Simulation summary

| Formula | Symmetry | Functional | Result |
|---|---|---|---|
| B1 InP | - | PBEsol | conventional cell volume (Z = 4) 162.4 Å³ |
| cubic Cu₃Pt | Pm3̄m, cubic | LAK | volume of the conventional unit cell 53.20 Å³; number of atoms in the cell 4; volume per atom 13.30 Å³ |
| rhombohedral Ga₃InP₄ | R3m, rhombohedral | SevenNet-0 (machine-learned potential) | volume of the conventional unit cell (hexagonal axes) 532.2 Å³; number of formula units Z 3; volume per atom 22.18 Å³ |
| ZnAlBiTe | Cm | r2SCAN+D3(BJ)-ATM | unit-cell volume (8 atoms) 240.4 Å³ |